Calculated properties

Formula, Symmetry, Functional, VB1–VB2 splitting [eV]
Ag3PTe4, "Pmn21, no. 31", r2SCAN+rVV10, 0.14
KNbMoO6, P3, r2SCAN, 0.00
indium oxide fluoride, "Fddd, no. 70", r2SCAN, 0.29
Sr3Sc2O5Br2, "I4/mmm, no. 139", r2SCAN+rVV10, 0.01
K4(Se2)(SeH)2, "C2/m, no. 12", r2SCAN+rVV10, 0.27
PtF4, Fdd2, r2SCAN, 0.05
Ca2ZnSb2, "Pnma, no. 62", r2SCAN+rVV10, 0.11
Rb3Cd2ZnF9, "P-3m1, no. 164", r2SCAN, 0.00
perovskite thulium cobaltite, -, r2SCAN+U, 0.00
Tl8HfMo6O24, "C2/m, no. 12", r2SCAN, 0.02
TlNdP2S7, P21/c, r2SCAN+rVV10, 0.07
ErMoB4, "Pbam, no. 55", r2SCAN, 0.00